Simulation summary

Task: estimate the r²SCAN+SOC result for Pd4La2MgLi3 (C222, #21).
Answer: volume of the conventional unit cell (Z = 2) 401.4 Å³

Task: estimate the N12 result for HgAgLiSiSe3Te (P1, #1).
Answer: volume of the conventional unit cell (8 atoms) 207.7 Å³ and volume per atom 25.96 Å³

Task: estimate the DFT-r2SCAN result for CuMo2B3 (P-6m2, #187).
Answer: volume of the conventional unit cell (6 atoms) 59.10 Å³ and volume per atom 9.850 Å³

Q: What does DFT-r2SCAN give for CeBi3Ir4O14 (R-3m)?
A: The volume of the conventional unit cell (hexagonal axes) is 826.3 Å³, the number of atoms in the cell is 66 and the volume per atom is 12.52 Å³.

Task: estimate the DFT-r2SCAN result for Al2OsHf6 (P-62m, #189).
Answer: volume of the conventional unit cell (9 atoms) 180.1 Å³ and volume per atom 20.01 Å³

Task: estimate the DFT-r2SCAN result for Zn2PCl (I-42d, #122).
Answer: volume of the conventional unit cell (16 atoms) 348.5 Å³ and volume per atom 21.78 Å³

Q: What does DFT-PBEsol give for Heusler GaPd2Li (Fm-3m, #225)?
A: The volume of the conventional unit cell is 212.6 Å³ and the number of formula units Z is 4.

Q: What does r²SCAN+rVV10 give for Pm3CeTl4S8 (R-3m, #166)?
A: The volume of the conventional unit cell (hexagonal axes) is 1317 Å³ and the number of atoms in the cell is 48.

Task: estimate the DFT (LDA) result for AlIrWTi (F-43m, #216).
Answer: volume of the conventional unit cell (16 atoms) 227.5 Å³ and volume per atom 14.22 Å³

Q: What does DFT-PBEsol give for Sn2ZrTiO6 (P4/mmm)?
A: The volume of the conventional unit cell (10 atoms) is 130.4 Å³ and the volume per atom is 13.04 Å³.

Q: What does SG4 give for Ir2SrP2 (I4/mmm, #139)?
A: The volume of the conventional unit cell is 180.9 Å³ and the number of atoms in the cell is 10.

Task: estimate the PET-MAD-S 1.6 (machine-learned potential) result for Cd2SSe (R-3m).
Answer: volume of the conventional unit cell (hexagonal axes) 258.3 Å³ and number of atoms in the cell 12

Q: What does DFT-r2SCAN give for HgCd2SeTe2 (Cm, #8)?
A: The volume of the conventional unit cell is 397.4 Å³, the number of atoms in the cell is 12 and the volume per atom is 33.12 Å³.

Q: What does B3LYP give for TaCl3 (C2/m) (remark: it relaxed far from the starting structure)?
A: The volume of the conventional unit cell is 651.4 Å³ and the number of formula units Z is 4.

Task: estimate the PET-OMat-S (machine-learned potential) result for AgCaP (P-62m, #189).
Answer: volume of the conventional unit cell (Z = 3) 181.9 Å³

Task: estimate the r²SCAN+rVV10 result for ReCl6 (R-3, #148).
Answer: volume of the conventional unit cell (hexagonal axes) 497.7 Å³ and number of atoms in the cell 21